PBEsol predicts that AlGa2InAs4 [Amm2, No. 38] (-3% uniaxial strain along [100], other dimensions held) has an E_strained − E_unstrained of 8.612 meV/atom and an applied uniaxial stress (σ > 0 for tension) of -3.928 GPa.